Computed values

| compound | space group | case | theory | remark | formation energy E_f [eV] |
|---|---|---|---|---|---|
| Rb2KOCl | Cmcm | neutral Li interstitial, 30-atom cell, from the pure elements | HSE06 | doubtful: it includes the strain energy of another functional's geometry | 0.44 |
| Ti2IrRhCo2Al2 | P-4m2 | neutral Rh vacancy, 32-atom cell, from the pure elements | MACE-MPA-0 (machine-learned potential) | - | 2.16 |
| Mg3ZnO4 | Cm | neutral Mg vacancy, site 2a at 0.25 0 0.92, Mg-rich | r²SCAN | - | 9.20 |
| monoclinic Pd7 Pt5 | Cm | neutral vacancy on the Pd sublattice (site 2 of 7), 36-atom supercell, Pd-rich conditions | PET-MAD-S 1.6 (machine-learned potential) | - | 1.23 |
| kesterite Ag2ZnGeS4 | I-4 | neutral Ge vacancy, Ge-rich | r²SCAN | - | 4.03 |
| rhombohedral Ba4 Hf1 O6 | R-3c | neutral vacancy on the Hf sublattice, Hf-rich | r²SCAN | - | 14.12 |
| CuPt-ordered In2AsP | R3m | neutral vacancy on the As sublattice, As-rich | r²SCAN+rVV10 | - | 2.67 |
| triclinic Ag2 Ba2 Se3 | P-1 | neutral vacancy on the Se sublattice (3-fold site), 28 atoms per supercell, pure elements as reference | PET-OMat-S (machine-learned potential) | - | 2.72 |